Calculated properties

Compound & Space group & Method & Result \\
\hline
Li3AuO3 & P42/mnm & SevenNet-0 (machine-learned potential) & unit cell volume (28 atoms) 311.0 Å³ \\
SrAg2Pd & Cmcm & PET-OMAD-S (machine-learned potential) & unit cell volume 341.4 Å³; number of atoms in the cell 16; volume per atom 21.34 Å³ \\
Hf7Sn8OsF48 & I4/mmm & r2SCAN0 & unit cell volume (128 atoms) 2669 Å³; volume per atom 20.85 Å³ \\
ZnSnP2O7 & P-1 & HSE & unit cell volume 324.5 Å³; number of formula units Z 2 \\
Sn3ZrS4Se4 & P-3m1 & vdW-DF & unit cell volume 331.5 Å³; number of formula units Z 1; volume per atom 27.63 Å³ \\
HfTiO4 & I41md & GGA-PBEsol & unit cell volume 275.2 Å³; number of atoms in the cell 24 \\
NaPt3C & P6/mmm & GGA-PBE & unit cell volume (Z = 2) 149.6 Å³; volume per atom 14.96 Å³ \\
B8 AlP & - & GFN1-xTB (tight binding) & unit cell volume 70.16 Å³; number of atoms in the cell 4 \\
Mn2HfTiO6 & R3 & r2SCAN+U & unit cell volume (hexagonal axes, 30 atoms) 341.1 Å³ \\
PbHfN2 & P4/nmm & CHGNet 0.3.0 (machine-learned potential) & unit cell volume (8 atoms) 134.5 Å³ \\
HgCdCl2 & R-3m & r2SCAN+rVV10 & unit cell volume (hexagonal axes, 12 atoms) 332.2 Å³ \\
Sr3In4Ge4 & Immm & r²SCAN & unit cell volume 590.9 Å³; number of atoms in the cell 22 \\